## Hf6ScN [C2/c]
r2SCAN+rVV10 results
work of adhesion to Mg(0001) by r2SCAN+rVV10: 2.69 J/m²
wetting ratio with Mg(0001) by r2SCAN+rVV10: 1.901